Computed values

* orthorhombic RuYP (space group Pnma): r2SCAN mean Bader basin volume (Y) 14.1 Å³, mean Bader basin volume (Ru) 18.8 Å³, mean Bader basin volume (P) 18.2 Å³
* tetragonal CuVSb (space group P4/nmm): r2SCAN interband ε2 (3 eV) 18, interband ε2 (5 eV) 13
* trigonal Sn₂PtCo (space group P3̄m1), double counting: fixed, bands: pbesol, kelvin: 600: PBEsol+DMFT at 600 K with a fixed double counting magnetic ions' share of the states at the poorer edge of the gap by DMFT, taken as 0 if there is no gap or a wide band sets it 0.00 %
* hexagonal TiZrCSe (space group P6₃mc): r2SCAN mean interband ε2 from 800 to 2500 nm 33
* tetragonal GaLaBa (space group P4/nmm): r2SCAN wavelength (dip in reflectance) 620 nm, reflectance (dip in reflectance) 50 %
* antiperovskite AlNd₃C: r2SCAN states at the Fermi level 0.35 per eV per atom
* Sc3Co4Hg (space group R-3m): r2SCAN volume 15 Å³ per atom
* cubic Mg₂₃La₆Se (space group Fm3̄m): r2SCAN plasma frequency 1.88 eV, rms Fermi velocity 2.21 ×10⁵ m/s, resistivity times mean free path 34.9 ×10⁻¹⁶ Ω m²